First-principles data

crystal	theory	remark	result
BiVO₄(110) (C2/c) with a Nb₂O₅(001) (C2/c) overlayer	r2SCAN+rVV10	-	work of separation 0.818 J/m²; shortest distance across 2.03 Å; interface dipole 1.12 eV
YH₂(110) (Fm-3m) with a PtSi(101) (Pnma) overlayer	r2SCAN+rVV10	-	work of separation 2.17 J/m²; shortest distance across 1.69 Å; contact potential 3.37 eV
Fe(110) on N-ended TaN(11−21) (ε-TaN structure)	r2SCAN+rVV10	-	work of separation 3.38 J/m²; work of adhesion (at most twice the metal's surface energy) 3.38 J/m²; contact angle 79.1 degrees; spacing 1.43 Å
LaSF(001) (P4/nmm) with a Nb₅B₆(010) (Cmmm) overlayer	r2SCAN+rVV10	this method failed a lab check: work of separation	work of separation 2.01 J/m²
CuAlO₂(11-20) (R-3m) with an In(101) (I4/mmm) overlayer, lattice match 3	r2SCAN+rVV10	this method failed a lab check: work of separation	work of separation 0.764 J/m²
SiTe₂(0001) (P-3m1) with a TaO₂(100) (P4₂/mnm) overlayer	r2SCAN+rVV10	-	work of separation 0.58 J/m²; shortest distance across 2.60 Å; contact potential -0.52 eV
WN(10-10) (P-6m2) with a NbN(100) (Fm-3m) overlayer	r2SCAN+rVV10	-	work of separation 2.40 J/m²; shortest distance across 2.14 Å; contact potential -2.17 eV
Ba₂Nb₅O₉(001) (P4/mmm) with a TaN(10-10) (P-6m2) overlayer	r2SCAN+rVV10	-	work of separation 2.06 J/m²; shortest distance across 2.17 Å; contact potential 2.32 eV
RhF₃(01-12) (R-3c) with a Ti₆O(10-10) (P-31c) overlayer	r2SCAN+rVV10	this method failed a lab check: work of separation	work of separation 7.22 J/m²
Zn(0001)/baddeleyite-structured HfO₂(−111) interface	r2SCAN+rVV10	this method failed a lab check: a work of adhesion's change between two substrates	work of separation 0.65 J/m²; work of adhesion (at most twice the metal's surface energy) 0.65 J/m²; contact angle 82 degrees
LaNbO₄(22-1) (C2/c) with an AgCuS(100) (Cmcm) overlayer	r2SCAN+rVV10	-	work of separation 0.80 J/m²; shortest distance across 1.94 Å; interface dipole 0.20 eV
Fe(111) (Im-3m) with an YSi₂(11-20) (P6/mmm) overlayer	r2SCAN+rVV10	-	work of separation 3.67 J/m²; shortest distance across 2.31 Å; contact potential -0.0359 eV